DFT results

Sr3Mg7Ga4 (C2/m) by isotropic Eliashberg theory in r2SCAN → superconducting critical temperature T$_{c}$ from the isotropic Eliashberg equations 0.2 K
scandium rhodium boride (ScRh$_{3}$B) (Pm$\bar{3}$m) by isotropic Eliashberg theory in r2SCAN → superconducting critical temperature T$_{c}$ from the isotropic Eliashberg equations 0.0 K
TiCu$_{4}$Ag intermetallic (F$\bar{4}$3m) by isotropic Eliashberg theory in r2SCAN → superconducting critical temperature T$_{c}$ from the isotropic Eliashberg equations 4.2 K